crystal, symmetry, theory, remark, result
Sc2Ni12Si7, P-3, r²SCAN, -, cell volume 255.8 Å³; number of formula units Z 1
intermetallic Sc2Rh, I4/mmm, r²SCAN, -, cell volume (Z = 2) 116.2 Å³; volume per atom 19.37 Å³
CeMoN3, R-3c, r²SCAN, -, "cell volume (hexagonal axes, 30 atoms) 363.9 Å³; volume per atom 12.13 Å³"
CrMoO6 (chromium molybdenum oxide), P4/mmm, PBE, -, cell volume (Z = 1) 102.8 Å³
Zr2O2TeS, P21, LDA, -, cell volume (12 atoms) 196.6 Å³
Ta3Nb3Ru2, I4mm, HSE06, -, cell volume 267.7 Å³; number of atoms in the cell 16; volume per atom 16.73 Å³
AgP2 (silver phosphide), P21/c, PBEsol, -, cell volume 219.2 Å³; number of formula units Z 4
Cs3KRb2Se6 (cesium potassium rubidium selenide), Imm2, PBEsol, -, cell volume 1041 Å³; number of formula units Z 2
Fr4RaSr2CaBi4, Pmn21, r2SCAN+rVV10, -, cell volume (Z = 2) 1122 Å³
Tl4GeBi2S, I-42m, HSE06, -, cell volume 567.6 Å³; number of atoms in the cell 16; volume per atom 35.48 Å³
perovskite KCoF3, -, PBE, not the ground state, cell volume 68.91 Å³; number of formula units Z 1
gamma-LiFeO2, -, r2SCAN+U, -, cell volume 143.2 Å³; number of atoms in the cell 16